{"compound": "Zr2HS3Cl3", "space_group": "P1, triclinic", "method": "r2SCAN+rVV10", "unit-cell volume (9 atoms) [Å³]": 214.8, "volume per atom [Å³]": 23.87}
{"compound": "GeSiN2O", "space_group": "Cm, monoclinic", "method": "DFT (LDA)", "unit cell volume (10 atoms) [Å³]": 124.1}
{"compound": "Ag4In3", "space_group": "I4mm", "method": "MACE-MPA-0 (machine-learned potential)", "remark": "doubtful: it relaxed to a cell whose proportions differ from the given one's by over 8%", "conventional cell volume (14 atoms) [Å³]": 295.0, "volume per atom [Å³]": 21.07}
{"compound": "Sc2ZrTiAg8", "space_group": "I4/mmm", "method": "DFT-r2SCAN", "volume of the unit cell [Å³]": 438.0, "number of formula units Z": 2}
{"compound": "GeBiSbSe4", "space_group": "I-4m2", "method": "DFT-PBE", "unit cell volume (Z = 2) [Å³]": 384.0, "volume per atom [Å³]": 27.43}
{"compound": "Tl2CdTh", "space_group": "P4/mmm, tetragonal", "method": "DFT-r2SCAN", "unit cell volume (Z = 1) [Å³]": 107.7}
{"compound": "W2O3I4", "space_group": "P2/m, monoclinic", "method": "r2SCAN+U+rVV10", "unit cell volume (Z = 1) [Å³]": 238.0}
{"compound": "AlPdLi2", "space_group": "F-43m, cubic", "method": "DFT-PBEsol", "unit cell volume (Z = 4) [Å³]": 219.8}
{"compound": "Al2InP2As", "space_group": "Cm, monoclinic", "method": "DFT-PBEsol", "unit cell volume (Z = 2) [Å³]": 273.1, "volume per atom [Å³]": 22.76}
{"compound": "C7H5N5", "space_group": "P21/m", "method": "r2SCAN+rVV10", "unit cell volume [Å³]": 341.0, "number of formula units Z": 2, "volume per atom [Å³]": 10.03}
{"compound": "AuLaAs2", "space_group": "Amm2, orthorhombic", "method": "DFT-r2SCAN", "cell volume [Å³]": 730.6, "number of formula units Z": 8}
{"compound": "Y2Zn3", "space_group": "Fdd2", "method": "DFT-r2SCAN", "volume of the conventional unit cell (40 atoms) [Å³]": 844.0, "volume per atom [Å³]": 21.10}